Calculated properties

Cd2MnTe3 (space group No. 156) / HSE06 hybrid DFT / computed smallest direct band-gap energy Eg,dir: 1.94 eV / computed band gap with SOC: 1.75 eV
Mg5Rh6Zn (space group Immm) / r2SCAN meta-GGA / principal EFG component Vzz at the Zn site: -0.17 ×10²¹ V/m² / asymmetry parameter η of the Zn EFG tensor: 0.81 / magnitude of the Zn quadrupole coupling constant: 0.491 MHz / highest Zn NQR frequency: 0.134 MHz
Pr6RuBr10 (space group P-1), (001) surface, ending in Br over Br, Br and Pr, from the bulk band edges / r²SCAN+rVV10 (remark: 4f levels left out) / surface ionization energy: 4.03 eV
AgCuBr6 (space group No. 2) / r²SCAN+rVV10 / energy above the hull (EAH): 64 meV atom⁻¹ / atomisation energy per atom: 2.23 eV/atom / calculated density: 4.49 g/cm3
amorphous 69.8GeO2–18.3Ta2O5–5.9ZrO2–5.9TeO2 (mol%) / r²SCAN+rVV10 (remark: a learned potential made the glass) / mass density (ρ): 5.33 g/cm3
MgAl8 (space group I4/mmm) / r2SCAN meta-GGA / elastic constant C11: 143 GPa / elastic constant C12: 50.6 GPa / elastic constant C13: 56.0 GPa / elastic constant C33: 139 GPa / elastic constant C44: 47.8 GPa / elastic constant C66: 33.6 GPa
Y2SeO6 (space group No. 121), (110) in-plane biaxial strain of -1% / r2SCAN meta-GGA / lattice constant a: 4.028 angstrom / unit-cell parameter c: 14.79 angstrom / calculated density: 4.883 g/cm3 / average nearest-neighbor distance: 1.913 angstrom / minimum first-shell distance around Y: 2.257 angstrom / maximum first-shell Y–neighbour separation r_max: 2.289 angstrom
In3P2As (space group P-4m2), P-4m2 order with 22% unlike pairs / GFN1-xTB (tight binding) / energy difference ΔE with respect to the P-4m2 arrangement having 44% dissimilar-atom pairs: 4.300 meV atom⁻¹
Ni2Sc2O7 (space group Fd-3m) / r²SCAN+U / mean linear CTE at 300 K: 7.5 10⁻⁶/K / average linear thermal expansion coefficient between 300 and 1000 K: 9.3 10⁻⁶/K / coefficient of thermal expansion at 300 K in the full quasiharmonic approximation: 7.8 10⁻⁶/K / Grüneisen parameter γ at 300 K: 1.67 / thermal pressure coefficient γV at 300 K: 5.1 MPa/K / ΔVZP/V_static: 0.87 % of volume
Ba3LiMg4 (space group P4/mmm) / HSE06 hybrid DFT (remark: doubtful: it includes the strain energy of another functional's geometry) / ΔHf: -0.02 eV/atom
cubic diamond (C), B_C–V_C center / r2SCAN meta-GGA (remark: B_C–v_C(-3) may not be converged) / association energy (B_C′ + V_C′′ → (B_C–V_C)′′′, positive means attraction): -1.14 eV
ZrCu6Ga6 (space group C2/m), neutral Ga vacancy (site 1 of 3), 26-atom cell, from the pure elements / DFT-LDA (remark: doubtful: it includes the strain energy of another functional's geometry) / energy of formation: 2.04 eV